Calculated properties

ScZnInO4 [R3m] | PBEsol | unit cell volume (hexagonal axes, Z = 3) 262.7 Å³ | volume per atom 12.51 Å³
MnFe2Si [R-3m] | CHGNet 0.3.0 (machine-learned potential) | unit-cell volume (hexagonal axes) 130.8 Å³ | number of formula units Z 3
Si7C [Pmm2] | LAK | cell volume (Z = 1) 140.4 Å³
orthorhombic Al5Ni2La [Immm] | r2SCAN | unit-cell volume 272.0 Å³ | number of formula units Z 2
orthorhombic NiCoSi2 [Pmc21] | r2SCAN+SOC | unit cell volume 93.45 Å³ | number of atoms in the cell 8
tetragonal Sn3CuNi16GePTeSe [I4mm] | r2SCAN | unit cell volume (Z = 2) 622.1 Å³
SiGeO2S2 [Cmmm] | MACE-MPA-0 (machine-learned potential) | unit cell volume 162.2 Å³ | number of formula units Z 2 | volume per atom 13.52 Å³
rhombohedral Co17Sr2 [R-3m] | PBE | unit cell volume (hexagonal axes, Z = 3) 759.2 Å³ | volume per atom 13.32 Å³
monoclinic IrMn2O6 [P21/c] | r2SCAN+U | volume of the unit cell 357.5 Å³ | number of formula units Z 4 | volume per atom 9.930 Å³
rock-salt CaTe [Fm-3m] | RPBE | cell volume V (Z = 4) 273.3 Å³
A15 PdV3 [Pm-3n] | PBEsol | unit cell volume (8 atoms) 107.2 Å³
tetragonal AgNa2Au [I-4m2] | BEEF-vdW | volume of the conventional unit cell (Z = 2) 175.5 Å³ | volume per atom 21.94 Å³
orthorhombic hafnium digermanide [Fddd] | PBEsol | unit cell volume (Z = 8) 413.3 Å³ | volume per atom 17.22 Å³
monoclinic Ni3Co3Ge2Si4 [Pm] | PBEsol | volume of the unit cell 139.5 Å³ | number of atoms in the cell 12
monoclinic Sn2Au [C2/m] | PBEsol | cell volume V (Z = 4) 278.4 Å³ | volume per atom 23.20 Å³
NbWC [P3m1] | r2SCAN | unit cell volume 39.66 Å³ | number of formula units Z 1
Sr2Ir2Si [C2/c] | r2SCAN | unit cell volume 447.1 Å³ | number of atoms in the cell 20 | volume per atom 22.36 Å³
CaBiOBr2F [P4/nmm] | r2SCAN | volume of the conventional unit cell 256.3 Å³ | number of atoms in the cell 12
rhombohedral NiInF6 [R-3] | MACE-MPA-0 (machine-learned potential) | unit cell volume (hexagonal axes, Z = 3) 340.6 Å³
hexagonal CuIn3S3Te2 [P-62m] | PBEsol | unit cell volume 302.3 Å³ | number of atoms in the cell 9 | volume per atom 33.58 Å³
tetragonal Al2GaAs2Sb [I-4m2] | LDA | unit cell volume 290.4 Å³ | number of atoms in the cell 12 | volume per atom 24.20 Å³
tetragonal Ru2SrKO6 [I4/mmm] | r2SCAN | unit cell volume (Z = 4) 481.6 Å³
orthorhombic HgZnAsO5H [Pnma] | r2SCAN | volume of the conventional unit cell 419.4 Å³ | number of atoms in the cell 36
Be3WN4 [Pmn21] | r2SCAN | volume of the unit cell (16 atoms) 142.4 Å³